DFT results

* Nb2NiAs (space group #11), (010) facet, 5.4 Å thick film: PBEsol+DMFT electronic heat capacity coefficient γ 9.144 mJ/(mol K²)
* Y2VPt3 (space group #166): PBEsol+DMFT electronic heat capacity coefficient γ 37.584 mJ/(mol K²)
* HfNb2TiO8 (space group #44): PBEsol+DMFT electronic heat capacity coefficient γ 50.62 mJ/(mol K²)
* Sc3Pd2 (space group P4/mbm), (100) surface, 3.6 Å film: PBEsol+DMFT electronic heat capacity coefficient γ 14.895 mJ/(mol K²)
* ZrCoNiSi2 (space group #119), ε_[001] = -2%, uniaxial: PBEsol+DMFT electronic heat capacity coefficient γ 16.490 mJ/(mol K²)
* ScPd4Au (space group #65): PBEsol+DMFT electronic heat capacity coefficient γ 4.824 mJ/(mol K²)
* Co2Fe (space group #15), +2.4% [010] uniaxial strain, lateral dimensions fixed: PBEsol+DMFT electronic heat capacity coefficient γ 38.64 mJ/(mol K²)
* WC-type niobium mononitride (NbN), -3% isotropic strain within the (10-10) plane: PBEsol+DMFT electronic heat capacity coefficient γ 0.464 mJ/(mol K²); vs experiment: unstrained NbN (phase not stated): Sommerfeld coefficient 2.6 mJ/(mol K²) (low-temperature specific heat)
* NbSTe (space group #216): PBEsol+DMFT electronic heat capacity coefficient γ 9.519 mJ/(mol K²)
* Nb2CrFe3 (space group #166): PBEsol+DMFT electronic heat capacity coefficient γ 23.694 mJ/(mol K²)
* NbP2 (niobium diphosphide) (space group #12), -1% isotropic strain within the (001) plane: PBEsol+DMFT electronic heat capacity coefficient γ 0.357 mJ/(mol K²)
* L12 TiPd3 (space group Pm-3m): PBEsol+DMFT electronic heat capacity coefficient γ 3.992 mJ/(mol K²)